| Crystal | Space group | System | Theory | Remark | Result | experiment |
|---|---|---|---|---|---|---|
| GeMn2 | P-62m, No. 189 | - | r2SCAN meta-GGA | - | absorption of a small sphere in water (400 to 700 nm) 17 μm²/μm³; absorption of a small sphere in water (700 to 1350 nm) 4.5 μm²/μm³ | - |
| cubic BaTiO3 | Pm-3m | - | r2SCAN meta-GGA | - | shear modulus 119 GPa; Young's modulus 293 GPa; Poisson ratio 0.23; density 6.08 g/cm³; hydrostatic bulk modulus 181 GPa; universal anisotropy index 0.09 | Young's modulus 120 GPa (cubic, ceramic, above Tc), density 6.02 g/cm³ (cubic), bulk modulus 200 GPa (cubic perovskite); BaTiO3 (P4mm): shear modulus 38 GPa (ceramic, 298 K, about 99% dense, ultrasonic), Poisson's ratio 0.325 (298 K) |
| GeHgSe | P21/m, No. 11 | (001) surface, a half layer of Hg termination above Hg and, on the other side, a half layer of Hg termination above GeSe | r2SCAN+rVV10 | - | mean surface energy 0.42 J/m²; mean tensile surface stress averaged over directions 0.5 N/m | - |
| hexagonal barium aluminate | P63, No. 173 | - | r2SCAN+rVV10 | - | net moment 0.0 μB/atom | - |
| Si2Sr3 | P4/mbm, No. 127 | - | r2SCAN meta-GGA | - | mean Bader charge (Sr) 1.21 e; mean Bader charge (Si) -1.67 e | - |
| Na2S6Sb2Ti | C2/m, No. 12 | - | r2SCAN shifted to the HSE06 gap | - | refractive index at 589 nm (along a) 1.54; refractive index at 589 nm (along b) 1.65; refractive index at 589 nm (perpendicular to the ab plane) 2.77 | - |
| CoInMn2 | F-43m, No. 216 | (111)-plane biaxial strain: -1.5%, cell clamped out of plane | GGA-PBEsol | not the ground state | lowest optical phonon at the zone centre (negative if imaginary) 160.2 cm⁻¹ | - |
| AlGaMg3Se6 | R3m, No. 160 | +3% uniaxial strain parallel to [1-100] | r2SCAN+D3(BJ) | - | mean transverse strain -0.968 % | - |